DFT results

Within HSE, spinel Cr₂CuTe₄ (tetrahedral spin order) is found to have a calculated band gap of 0.00 eV.
Within r²SCAN, Cs5Au5HgBi4 (P2/m) is found to have a calculated band gap of 1.43 eV.
Within HSE, O₆RuTi₂ (P312) (in the TaTi₂O₆ lattice) is found to have a calculated band gap of 0.00 eV.
Al₅PdY (P4/mmm) (under uniaxial strain of -1% in the [100] direction) was studied in HSE, where its calculated band gap equals 0.00 eV.
Experimentally, Au2Al (phase not stated) has a band gap of 0 eV (metallic, no gap). Au2Al (C2/m) was studied in HISS (remark: doubtful: it relaxed to a cell whose proportions differ from the given one's by over 8%), where its calculated band gap equals 0.00 eV.
Within HSE, Li₆O₇Zr₂ (C2/c) is found to have a calculated band gap of 5.71 eV.
Within GGA-PBEsol, Al4GaN5 (Immm) (-1.2% biaxial strain in the (001) plane) is found to have a calculated band gap of 3.09 eV.
CrFe₃O₂₄P₆V₂ (P1) was studied in HSE, where its calculated band gap equals 3.10 eV.
Within r2SCAN+rVV10, LiSb₂Sr (P4/nmm) is found to have a calculated band gap of 0.00 eV.
CS14 (R-3m) was studied in DFT-LDA, where its calculated band gap equals 2.30 eV.
Within HSE, CeO₆TiV₂ (P1) is found to have a calculated band gap of 2.03 eV.
Within HSE, F₂NiS₆ (C2/m) is found to have a calculated band gap of 2.60 eV.
Within r²SCAN, InLa₄Sn₃Zn₄ (Pm) is found to have a calculated band gap of 0.00 eV.
Within mBEEF, MoPt2-type Pt₂V (-1% (001) biaxial strain) is found to have a calculated band gap of 0.00 eV.
Within TM, BCdCl₂KO₃Zn (R3) (under 0.5 GPa pressure) is found to have a calculated band gap of 2.99 eV.
Within HSE, CdF₆SrZn (P312) is found to have a calculated band gap of 6.49 eV.
NbPt9Ga2 (P4/mmm) was studied in r²SCAN, where its calculated band gap equals 0.00 eV.
Within r²SCAN, Rb3InSi5O12(OH)2 (Cc) is found to have a calculated band gap of 4.96 eV.
ClEuMoO₄ (P-1) was studied in HSE, where its calculated band gap equals 2.11 eV.
In experiments on In0.5Al0.5N (alloy, wurtzite, P63mc), the optical gap is 2.56 eV (film, sputtered on sapphire, degenerate n-type 10^20-10^21 cm-3, Burstein-Moss shifted). ordered In₀.₅Al₀.₅N (R-3m) (under 7.5 GPa pressure) was studied in HSE, where its calculated band gap equals 3.43 eV.
S₄SnW (P-6m2) was studied in HSE06+D3(BJ), where its calculated band gap equals 0.56 eV.
Within HSE, CuMgAuO4 (Imma) is found to have a calculated band gap of 1.47 eV.
Within HSE, RbCu2(SO4)2(OH)·H2O (Cm) is found to have a calculated band gap of 4.13 eV.
BGa₂N₂P (Imm2) was studied in PBEsol+D3(BJ), where its calculated band gap equals 1.24 eV.
HfMoS₈W₂ (P3m1) was studied in PBEsol+DMFT, where its calculated band gap equals 0.00 eV.
Within r²SCAN, MgSbF5 (P21/c) is found to have a calculated band gap of 4.71 eV.
Within r²SCAN, Ba2CuWO6 (I4/mmm) is found to have a calculated band gap of 1.38 eV.
GaInRh₈Sc₄Zn₂ (I4/mmm) was studied in r²SCAN, where its calculated band gap equals 0.00 eV.
S₆ScY₃ (P2₁/m) was studied in HSE, where its calculated band gap equals 1.85 eV.
Within HSE, F₆GePt (C2/m) is found to have a calculated band gap of 3.63 eV.
Pr₂(C₂O₄)₃·6H₂O (P-1) was studied in HSE (remark: 4f levels left out), where its calculated band gap equals 4.92 eV.
Within BEEF-vdW, ZrTeHBr (R3m) is found to have a calculated band gap of 1.51 eV.